Computed values

tetragonal TiRh2Cd (P4/mmm) | DFT (r2SCAN) | σ_abs/V for a small spherical nanoparticle in water at λ = 400–700 nm 11 μm²/μm³ | σ_abs/V for a small spherical nanoparticle in water at λ = 700–1350 nm 3.6 μm²/μm³
hexagonal BaPd2Ga (P6_3/mmc) | DFT (r2SCAN) | σ_abs/V for a small spherical nanoparticle in water at λ = 400–700 nm 28 μm²/μm³ | σ_abs/V for a small spherical nanoparticle in water at λ = 700–1350 nm 6.1 μm²/μm³
rhombohedral Y8Sn3Te4S (R-3m) | r2SCAN+rVV10 | σ_abs/V for a small spherical nanoparticle in water at λ = 400–700 nm 16 μm²/μm³ | σ_abs/V for a small spherical nanoparticle in water at λ = 700–1350 nm 7.4 μm²/μm³
hexagonal Sc3AsTe3 (P6_3/m) | r2SCAN+rVV10 | σ_abs/V for a small spherical nanoparticle in water at λ = 400–700 nm 12 μm²/μm³ | σ_abs/V for a small spherical nanoparticle in water at λ = 700–1350 nm 3.1 μm²/μm³
tetragonal Zr2NiGa8 (P4/mmm) | DFT (r2SCAN) | σ_abs/V for a small spherical nanoparticle in water at λ = 400–700 nm 13 μm²/μm³ | σ_abs/V for a small spherical nanoparticle in water at λ = 700–1350 nm 4.4 μm²/μm³
orthorhombic Hf2Ir5Pt (Pbam) | DFT (r2SCAN) | σ_abs/V for a small spherical nanoparticle in water at λ = 400–700 nm 9.4 μm²/μm³ | σ_abs/V for a small spherical nanoparticle in water at λ = 700–1350 nm 4.9 μm²/μm³
La3Ni4Zn4 (Immm) | DFT (r2SCAN) | σ_abs/V for a small spherical nanoparticle in water at λ = 400–700 nm 16 μm²/μm³ | σ_abs/V for a small spherical nanoparticle in water at λ = 700–1350 nm 4.5 μm²/μm³
tetragonal ordered RuGe0.5Si0.5 (P4/mmm) | DFT (r2SCAN) | σ_abs/V for a small spherical nanoparticle in water at λ = 400–700 nm 11 μm²/μm³ | σ_abs/V for a small spherical nanoparticle in water at λ = 700–1350 nm 8.2 μm²/μm³
cubic MgNiIrZn (F-43m) | DFT (r2SCAN) | σ_abs/V for a small spherical nanoparticle in water at λ = 400–700 nm 20 μm²/μm³ | σ_abs/V for a small spherical nanoparticle in water at λ = 700–1350 nm 4.9 μm²/μm³
orthorhombic Gd2Cu2Tl (Cmmm) | DFT (r2SCAN) | σ_abs/V for a small spherical nanoparticle in water at λ = 400–700 nm 20 μm²/μm³ | σ_abs/V for a small spherical nanoparticle in water at λ = 700–1350 nm 7.0 μm²/μm³
hexagonal Zr5BSb3 (P6_3/mcm) | DFT (r2SCAN) | σ_abs/V for a small spherical nanoparticle in water at λ = 400–700 nm 14 μm²/μm³ | σ_abs/V for a small spherical nanoparticle in water at λ = 700–1350 nm 5.1 μm²/μm³
monoclinic Y3Pt2Sn4 (C2/m) | DFT (r2SCAN) | σ_abs/V for a small spherical nanoparticle in water at λ = 400–700 nm 16 μm²/μm³ | σ_abs/V for a small spherical nanoparticle in water at λ = 700–1350 nm 7.1 μm²/μm³